First-principles data

When Sc8C2N3 [C2/m] is calculated with DFT (r2SCAN), the average volume per atom is 15 Å³ per atom.
When V$_4$W$_4$Mo$_5$ [No. 12] is calculated with DFT (r2SCAN), the average volume per atom is 15 Å³ per atom.
When NaMnBr$_3$ [No. 148] is calculated with r2SCAN+U+rVV10, the average volume per atom is 27 Å³ per atom.
We ran DFT (r2SCAN) on CsAsH [C2/m] and found that its average volume per atom is 30 Å³ per atom.